barium yttrium tin oxide Ba2YSnO6 (space group #225) by DFT (r2SCAN) -> magnetic moment 1.0 μB per formula unit
cerium rhodium germanide CeRhGe (space group #62) by DFT (r2SCAN) -> magnetic moment 0.00 μB per formula unit
yttrium silver bismuth selenide Y15Ag16BiSe32 (space group #1) by hybrid DFT (HSE06) -> total magnetic moment 0.00 μB per formula unit
barium vanadium oxide Ba5V5O14 (space group #164) by DFT (r2SCAN) -> total magnetic moment 4.99 μB/formula unit
WBr2Cl2 (space group #13) by DFT (r2SCAN) -> net moment per formula unit 2.0 μB
Cr2Se2ClI (space group #25) by rev-vdW-DF2 -> net magnetic moment 6.00 μB/formula unit
intermetallic PtNi8 (space group #139) by DFT (r2SCAN) -> net magnetic moment 6.42 μB per formula unit
Li6CuV2O6F3 (space group #2) by r2SCAN+U (remark: the magnetic order is undecided) -> net moment 2.00 μB/formula unit